BaSrCa3V3O13 (space group P-3) was studied in r²SCAN+U, where its volume of the conventional unit cell (42 atoms) equals 617.8 Å³.
cubic CdF2 was studied in PET-MAD-S 1.6 (machine-learned potential), where its cell volume V (12 atoms) equals 155.9 Å³.